First-principles data

| crystal | space group | functional | remark | result | measured |
|---|---|---|---|---|---|
| orthorhombic CuZnCl₃ | #36 | rVV10 | - | theoretical density 3.516 g/cm³; average nearest-neighbor distance 2.295 Å; cell parameter a 3.679 Å; lattice constant b 19.75 Å; c lattice constant 6.117 Å; average distance from the Cu site to its 5 nearest neighbors 2.550 Å | - |
| Cs4TlF5 | I4 | r²SCAN | - | theoretical density 5.301 g/cm³; average nearest-neighbor distance 2.783 Å; cell parameter a 9.287 Å; c lattice constant 6.036 Å; average distance from the Cs site to its 6 nearest neighbors 3.000 Å | - |
| corundum-type V2O3 | R-3c | r²SCAN | - | theoretical density 5.02 g/cm³; energy above the convex hull of competing phases -38 meV/atom; cohesive energy E_c 6.23 eV atom⁻¹; density of states at the Fermi energy 0.44 per eV per atom | density 4.87 g/cm³ (corundum, given as specific gravity), cohesive energy 6.21 eV per atom (heats of formation) |
| orthorhombic Li₆Ca₃Sn₅ | #71 | r²SCAN | - | theoretical density 3.88 g/cm³; energy above the convex hull of competing phases 49 meV/atom; cohesive energy E_c 2.81 eV atom⁻¹; density of states at the Fermi energy 0.32 per eV per atom | - |
| rhombohedral Mo₃NTe₃ | #148 | r²SCAN | - | theoretical density 5.98 g/cm³; energy above the convex hull of competing phases 235 meV/atom; cohesive energy E_c 4.21 eV atom⁻¹ | - |
| cubic TiVMn₂ | #225 | r²SCAN | - | theoretical density 6.64 g/cm³ | - |
| monoclinic Mg₁₂TiV₅O₁₈ | #12 | r2SCAN+U | - | theoretical density 4.23 g/cm³; energy above the convex hull of competing phases 45 meV/atom | - |
| cubic MgNi | #227 | r²SCAN | - | theoretical density 4.67 g/cm³; energy above the convex hull of competing phases 8 meV/atom; cohesive energy E_c 3.32 eV atom⁻¹; density of states at the Fermi energy 0.72 per eV per atom | - |
| triclinic V₆O₅F₁₉ | #1 | r2SCAN+U+rVV10 | - | theoretical density 3.37 g/cm³ | - |
| Ge₂₆Sb₃₀Se₄₄ glass | - | r2SCAN+rVV10 | a learned potential made the glass | density (d) 5.168 g/cm³; Young's modulus 27.202 GPa; ⟨CN⟩ 2.900; average nearest-neighbor bond length 2.592 Å; formation energy -0.083 eV atom⁻¹ | - |
| Si₀.₆Sr₀.₂₄Ca₀.₁₆O₁.₆ glass | - | r2SCAN+rVV10 | a learned potential made the glass | mass per unit volume 3.11 g/cm³ | - |
| Ti3OsIr | C2/m | r²SCAN | - | theoretical density 11.68 g/cm³; energy above the convex hull of competing phases 24 meV/atom; cohesive energy E_c 6.63 eV atom⁻¹; density of states at the Fermi energy 0.49 per eV per atom | - |